First-principles data

* cubic RuRhAl2 (Fm-3m, no. 225): PBEsol conventional cell volume 209.6 Å³, number of atoms in the cell 16, volume per atom 13.10 Å³
* trigonal Li2LuScTe4 (P-3m1, no. 164): r²SCAN+rVV10 cell volume V 210.7 Å³, number of formula units Z 1
* FeRh2In (R-3m): r²SCAN (remark: not the ground state) conventional cell volume (hexagonal axes, 12 atoms) 179.3 Å³, volume per atom 14.94 Å³
* trigonal TiSSe (P3m1, no. 156): PBE+D3(BJ) unit cell volume (15 atoms) 288.8 Å³
* AgGaS2 (P3m1): r²SCAN cell volume (Z = 1) 75.52 Å³
* trigonal ordered In0.625Ga0.375S (P3m1, no. 156): r²SCAN+D3(BJ) conventional cell volume (16 atoms) 390.9 Å³
* orthorhombic Ba2PtAu (Amm2, no. 38): PBEsol conventional cell volume (Z = 2) 239.2 Å³
* tetragonal Na4SrCaV8O24 (P422, no. 89): PET-OMAD-S+D3(BJ) (machine-learned potential) conventional cell volume 521.6 Å³, number of formula units Z 1, volume per atom 13.73 Å³
* cubic Fe4C (Pm-3m, no. 221): PET-OMat-S (machine-learned potential) conventional cell volume (5 atoms) 53.22 Å³
* CsNaSe (P-6m2): r²SCAN+D3(BJ) conventional cell volume (3 atoms) 105.8 Å³
* face-centered cubic Pt: LDA volume of the unit cell 58.83 Å³, number of atoms in the cell 4
* Pd3Cu2 (I4/mmm): r²SCAN cell volume V (10 atoms) 136.0 Å³